Simulation summary

[r2SCAN meta-GGA] CaIrH₆ (space group R3m, No. 160) (remark: the magnetic order is undecided): magnetic moment per formula unit = 1.00 μB
[r2SCAN+rVV10] KAuTe (space group P63/mmc): magnetic moment per formula unit = 0.00 μB
[r2SCAN+rVV10] clinoenstatite (magnesium metasilicate): magnetic moment per formula unit = 0.00 μB
[r2SCAN+rVV10] scandium(III) sulfide (Sc₂S₃) (space group Fddd, No. 70): magnetic moment per formula unit = 0.00 μB
[r2SCAN meta-GGA] Tm₂PdPtP₂ (space group P-4m2, No. 115) (remark: another spin order may be lower): magnetic moment per formula unit = 3.69 μB
[r2SCAN meta-GGA] SrMnSn2O7 (space group Ama2) (remark: another spin order may be lower): magnetic moment per formula unit = 3.00 μB
[DFT-LDA] CrFe₅Al₂ (space group I4/mmm, No. 139): magnetic moment per formula unit = 3.61 μB
[r2SCAN meta-GGA] CsAlSiO₄ (space group Pnma, No. 62): magnetic moment per formula unit = 0.00 μB
[DFT-LDA] Fe₄PdPt₃ (space group I4/mmm, No. 139) (remark: another spin order may be lower): magnetic moment per formula unit = 12.89 μB
[r2SCAN meta-GGA] B₃S₄F (space group P3₁21, No. 152): magnetic moment per formula unit = 0.00 μB
[DFT (PBE)] SrAsFeCrO₆ (space group R3, No. 146) (remark: another spin order may be lower): magnetic moment per formula unit = 3.0 μB
[HSE06 hybrid DFT] RuFeSi (space group Cmcm, No. 63): magnetic moment per formula unit = 2.96 μB
[HSE06 hybrid DFT] Cu3FeS4 (space group I-42m): magnetic moment per formula unit = 3.00 μB
[HSE06 hybrid DFT] SrSn(AsO₄)₂ (space group C2/m, No. 12): magnetic moment per formula unit = 0.00 μB
[rVV10] chromium silicon telluride (CrSiTe₃) (space group R-3, No. 148): magnetic moment per formula unit = 3.0 μB
[r2SCAN meta-GGA] Co₂Pd₄NiPt (space group Pm, No. 6) (remark: another spin order may be lower): magnetic moment per formula unit = 6.43 μB
[r2SCANh] MgFe3Cr8O16 (space group P-4m2) (remark: the magnetic order is undecided): magnetic moment per formula unit = 0.00 μB
[HSE06 hybrid DFT] LaTaO4 (space group P2/c): magnetic moment per formula unit = 0.00 μB
[vdW-DF] Co₄PtNi (space group P-6m2, No. 187) (remark: another spin order may be lower): magnetic moment per formula unit = 7.72 μB
[r2SCAN+rVV10] Ca₆MnP₅ (space group P6₃/mcm, No. 193): magnetic moment per formula unit = 4.00 μB
[r2SCAN meta-GGA] SnGeSe₂ (space group R3m, No. 160): magnetic moment per formula unit = 0.00 μB
[DFT (PBEsol)] Cu₂NiO₂ (space group P-3m1, No. 164) (remark: another spin order may be lower): magnetic moment per formula unit = 0.87 μB
[r2SCAN meta-GGA] Li3MnO4 (space group Pmn21) (remark: the magnetic order is undecided): magnetic moment per formula unit = 0.00 μB
[r2SCAN meta-GGA] RbMg₃Co₂In₆ (space group P6/mmm, No. 191): magnetic moment per formula unit = 0.00 μB
[r2SCAN meta-GGA] Y₂Fe₅Si₄ (space group Fmmm, No. 69): magnetic moment per formula unit = 2.49 μB
[HSE06 hybrid DFT] CuIn₂PS₂ (space group I-4m2, No. 119): magnetic moment per formula unit = 0.00 μB
[r2SCAN meta-GGA] Ba₂PdSi (space group P2₁/m, No. 11): magnetic moment per formula unit = 0.00 μB
[r2SCAN meta-GGA] SrIrO₄ (space group C2/c, No. 15): magnetic moment per formula unit = 0.00 μB
[r2SCAN+D3(BJ)] CuZn₂P₂O₈ (space group P-1, No. 2) (remark: other calculations of this phase find no net moment): magnetic moment per formula unit = 1.00 μB
[r2SCAN meta-GGA] MnRhPdPt (space group Pmmm, No. 47): magnetic moment per formula unit = 0.00 μB
[DFT (PBEsol)] VSe (space group P63/mmc) (remark: not the ground state): magnetic moment per formula unit = 2.03 μB
[r2SCAN meta-GGA] Mo₃Fe₃C (space group Fd-3m, No. 227): magnetic moment per formula unit = 7.57 μB